DFT results

1. ZrCuAl₂ (R-3m): r2SCAN meta-GGA formation energy -0.52 eV per atom
2. Ni₅AuAl₆ (Cmmm): r2SCAN meta-GGA elastic constant (C44) 112 GPa, elastic constant (C55) 117 GPa, elastic constant (C66) 31.6 GPa
3. Cs₂SeF₄Cl₂ (I4/m): HSE06 hybrid DFT computed band gap 3.97 eV
4. Ca(H2PO2)2 (C2/c): r2SCAN+rVV10 gap slope with pressure -210 meV/GPa, computed gap slope with log volume 4.14 eV, computed least direct gap slope with log volume 4.30 eV, hydrostatic bulk modulus 19.7 GPa
5. Ba2Sr2Bi3SnO12 (R-3): r2SCAN+rVV10, from the optical spectrum plasma energy of the free electrons 2.09 eV
6. NbO-type MoN: r2SCAN meta-GGA states at the Fermi level 0.38 per eV per atom
7. RuNiCu (P4mm): AM05 computed band gap 0.00 eV
8. rhombohedral Ca3SiO5 (R3m), Li on Ca's site, site 9b at 0.18 0.82 0.55, in the growth that favours it most: r2SCAN with HSE06 band edges (remark: further charges may be stable; The perfect crystal gains by a distortion that a defect or a carrier set off in another calculation, so it is probably unstable at 0 K, and these numbers are for the undistorted form) formation energy with Fermi level in mid gap -0.07 eV